According to HSE06, the (0001) surface plane of W3Se2S4 (space group P3m1, trigonal) (top layer Se, then W, Se and S, from the bulk band edges) has a valence band maximum below the vacuum level of 5.3 eV.

At the r²SCAN level, the (1 0 0) surface plane of BaPt2S3 (space group P41212, tetragonal) (top layer Pt, then S, from the bulk band edges) shows a valence band maximum below the vacuum level of 4.6 eV.

At the HSE06 level, the (10-10) surface plane of La3AgSiS7 (space group P63, hexagonal) (top layer a half layer of Ag, then S, from the bulk band edges) shows a valence band maximum below the vacuum level of 5.4 eV.

At the r²SCAN+rVV10 level, the (100) surface of MgCdSn2P4 (space group I-4) shows a valence band maximum below the vacuum level of 5.2 eV.

At the PBEsol+D3 level, an ultrathin sheet of CdAt2 (space group R-3m, rhombohedral) (3-layer stack) shows a valence band maximum below the vacuum level of 5.7 eV.

According to r²SCAN, the (01-12) surface of DyAgO2 (space group R-3m) (remark: 4f levels left out) has a valence band maximum below the vacuum level of 5.2 eV.

At the r²SCAN level, the (1 0 2) surface plane of Ag2InGaS4 (space group I-4, tetragonal) (top layer S, then Ag2InGaS3, from the bulk band edges) shows a valence band maximum below the vacuum level of 6.0 eV.

According to HSE06, the (001) surface of Ba2CaWN4 (space group Fddd) (ending in Ba over Ca, from the bulk band edges) has a valence band maximum below the vacuum level of 3.1 eV.

According to HSE06, the (1 1 0) surface plane of Ga2TeSe2 (space group I41md, tetragonal) (top layer a half layer of Se, then Ga, from the bulk band edges) has a valence band maximum below the vacuum level of 5.9 eV.

According to HSE06, the (2 0 -1) surface plane of Ag2PbO2 (space group C2/c, monoclinic) (top layer a half layer of PbO2, then 2 Ag, PbO2 and 2 Ag, from the bulk band edges) has a valence band maximum below the vacuum level of 6.3 eV.

At the r²SCAN level, the (1 1 0) surface plane of β-Y2Si2O7 (space group C2/m, monoclinic) (top layer 2 O, then Y, from the bulk band edges) shows a valence band maximum below the vacuum level of 7.0 eV.

According to r²SCAN, the (001) surface of Zn24Se6S17 (space group I-4m2) has a valence band maximum below the vacuum level of 4.7 eV.

At the r²SCAN+rVV10 level, the (1 0 0) surface plane of Ba2P7Cl (space group P21/m, monoclinic) (top layer Cl, then Ba and 2 P, from the bulk band edges) shows a valence band maximum below the vacuum level of 4.9 eV.

According to r²SCAN, the (2 2 -1) surface plane of Ba(O2)3 (space group C2/c, monoclinic) (top layer O, then a half layer of O, 2 O, a half layer of O and BaO, from the bulk band edges) has a valence band maximum below the vacuum level of 5.0 eV.

At the r²SCAN level, the (112) surface of AgGaGeO4 (space group I-4) (ending in half a plane of O over AgGaGe, from the bulk band edges) shows a valence band maximum below the vacuum level of 6.5 eV.

At the r²SCAN+rVV10 level, the (1 0 1) surface plane of AgCuAl2Te4 (space group I-4, tetragonal) (top layer Ag, then Te, from the bulk band edges) shows a valence band maximum below the vacuum level of 5.0 eV.

At the r²SCAN+rVV10 level, the (0 1 0) surface plane of Ga3Al2P4Sb (space group Imm2, orthorhombic) (7.9 Å thick film) shows a valence band maximum below the vacuum level of 4.9 eV.

According to r²SCAN+rVV10, the (1 0 0) surface plane of Ruddlesden-Popper Ba4Zr3S10 (space group I4/mmm, tetragonal) (top layer Ba4Zr3S10, then Ba4Zr3S10, from the bulk band edges) has a valence band maximum below the vacuum level of 4.8 eV.

At the r²SCAN level, the (1 1 0) surface plane of RhTaO4 (space group I41md, tetragonal) (top layer 2 O, then RhTa, from the bulk band edges) shows a valence band maximum below the vacuum level of 6.8 eV.

At the HLE16 level, the (1 0 0) surface plane of ordered CdS0.2Te0.8 (space group I-4m2, tetragonal) (4.5 Å thick film) shows a valence band maximum below the vacuum level of 6.7 eV.

At the HSE06 level, the (1 0 0) surface plane of marcasite FeS2 (space group Pnnm, orthorhombic) (top layer S, then Fe, from the bulk band edges) shows a valence band maximum below the vacuum level of 6.4 eV.

At the HSE06 level, the (2 1 1) surface plane of Zn4P6N12Se (space group I-43m, cubic) (top layer a half layer of N, then 2 P, from the bulk band edges) shows a valence band maximum below the vacuum level of 7.7 eV.

According to r²SCAN, the (11-20) surface plane of NaLiBe2P2 (space group P-3m1, trigonal) (9.1 Å thick film) has a valence band maximum below the vacuum level of 4.7 eV.

According to HSE06, the (10-11) surface plane of SrZrN2 (space group R-3m, rhombohedral) (top layer a half layer of Sr, then N, from the bulk band edges) has a valence band maximum below the vacuum level of 2.6 eV.

According to HSE06, the (1 0 -1) surface plane of Cr(SO4)F (space group C2/c, monoclinic) (top layer O, then CrSO2F, from the bulk band edges) has a valence band maximum below the vacuum level of 9.3 eV.

At the MVS level, the (1 0 0) surface plane of CsKS (space group P4/nmm, tetragonal) (7.6 Å thick film) shows a valence band maximum below the vacuum level of 3.0 eV.

According to HSE06, the (11-1) surface of C6H8Ag2N4O6S (space group P-1) (ending in H (out of AgCHO) over HO (out of HO2), half a plane of H, CNO, half a plane of H, O (out of HO2), AgH, CH2N2SO, C, AgCO (out of AgCHO) and H, from the bulk band edges) has a valence band maximum below the vacuum level of 6.5 eV.

According to r²SCAN+rVV10, the (205) surface of Na3CuSc2In2S8 (space group P2/m) has a valence band maximum below the vacuum level of 4.8 eV.

At the r²SCAN+rVV10 level, the (1 0 -1) surface plane of Bi3AsSe3 (space group P21/m, monoclinic) (top layer Se, then Se and Bi, from the bulk band edges) shows a valence band maximum below the vacuum level of 5.4 eV.

At the HSE06 level, the (0001) surface plane of norsethite BaMg(CO3)2 (space group R-3m, rhombohedral) (top layer a half layer of Ba, then CO3, from the bulk band edges) shows a valence band maximum below the vacuum level of 4.6 eV.